Simulation summary

compound	symmetry	functional	energy above hull [meV/atom]	cohesive energy [eV/atom]	states at Fermi level [per eV per atom]	unenhanced Sommerfeld coefficient [mJ/(mol K²)]	density [g/cm³]
Ga$_2$InSc	No. 123	r2SCAN meta-GGA	38	3.46	0.38	3.56	6.57